φ-AgIn2 was studied in r2SCAN meta-GGA, where its cell volume V equals 268.4 Å³ and its number of formula units Z equals 4. FeRhIr4 in Pmmm was studied in r2SCAN meta-GGA, where its cell volume V (6 atoms) equals 82.86 Å³ and its volume per atom equals 13.81 Å³. Al2GeN4Zn in I-42m was studied in PET-MAD-S 1.6 (machine-learned potential), where its cell volume V (Z = 2) equals 173.8 Å³. Within r2SCAN+rVV10, AsBaO3 in Fm-3m is found to have a cell volume V of 517.9 Å³ and a number of atoms in the cell of 40. CsNa2SSe3Ta in Cm was studied in HSE06 hybrid DFT, where its cell volume V (16 atoms) equals 523.5 Å³ and its volume per atom equals 32.72 Å³. Within DFT (PBEsol), Ni2SbTe in P-6m2 is found to have a cell volume V (4 atoms) of 69.16 Å³. Within HSE06 hybrid DFT, Ta2TiWSi4 in Pmm2 is found to have a cell volume V (8 atoms) of 121.7 Å³ and a volume per atom of 15.21 Å³. Within DFT (PBE), K2Au3Tl in Pmma is found to have a cell volume V of 356.2 Å³ and a number of atoms in the cell of 12. As2Bi2HgIn in Pm was studied in HSE12, where its cell volume V equals 164.5 Å³ and its number of atoms in the cell equals 6. Within DFT (PBEsol), NbMo2Si3C6 in P3m1 is found to have a cell volume V of 139.7 Å³, a number of atoms in the cell of 12 and a volume per atom of 11.64 Å³. AsPdSb in P2_13 was studied in r2SCAN meta-GGA, where its cell volume V (Z = 4) equals 247.7 Å³. ordered Mg0.375Cd0.125Zn0.5Se in P3m1 was studied in PET-MAD-S 1.6 (machine-learned potential), where its cell volume V (16 atoms) equals 397.0 Å³. Within r2SCAN meta-GGA, Hf4ZrRh in P4/mmm is found to have a cell volume V (Z = 1) of 123.9 Å³ and a volume per atom of 20.65 Å³. Within DFT (PBEsol), IrAg2Zn8 in Immm is found to have a cell volume V (22 atoms) of 321.5 Å³. Within r2SCAN meta-GGA, ordered PbZr0.5Ti0.5O3 in I4mm is found to have a cell volume V of 271.8 Å³ and a number of atoms in the cell of 20. ordered Rb0.5K1.5PtC2 in P2_1/m was studied in r2SCAN+rVV10, where its cell volume V equals 476.2 Å³ and its number of atoms in the cell equals 20.